| Formula | Space group | System | Functional | Remark | Result | observed |
|---|---|---|---|---|---|---|
| AlW gate on SiO$_{2}$ | - | - | r²SCAN with HSE06 band edges | a learned potential made the glass; doubtful | p-SBH 5.254 eV | - |
| BaMo$_{x}$Nb$_{1-x}$O$_{3}$ (x = 0.75) | #123 | chemically disordered alloy | r²SCAN+U | - | mixing enthalpy -57.2 meV/atom; interaction parameter Ω -1.525 eV per shared site; crystallographic density D$_{x}$ 6.75 g/cm3; relative volume of mixing ΔV$_{mix}$/V$_{Vegard}$ 1.3 % | - |
| AgLuPb | #189 | - | r2SCAN | - | B$_{0}$ 77 GPa | - |
| C$_{8}$H$_{8}$N$_{2}$Br$_{2}$ | #12 | - | r²SCAN+rVV10 | - | m$_{e}$* 1.40 m0 | - |
| zinc-blende indium monophosphide | #216 | - | r2SCAN | - | r2SCAN band gap before spin-orbit correction 1.09 eV | band gap = 1.29 eV (298 K) |
| Al$_{2}$Cu$_{2}$S$_{3}$Te | #5 | nitrogen substitutional on tellurium, at the allowed chemical potentials that minimize its formation energy | r²SCAN with HSE06 band edges | further charges may be stable | formation energy with the Fermi level at midgap 1.99 eV | - |
| Cu$_{2}$F$_{6}$Fe | #14 | - | r²SCAN+U | - | maximum sphere-projected spin moment 3.49 Bohr magnetons; E(best non-AM order) − E(best AM order) -6.8 meV per magnetic atom | - |
| AlGaNb$_{2}$O$_{8}$ | #8 | - | PBEsol | - | enthalpy of formation -2.65 eV per atom | - |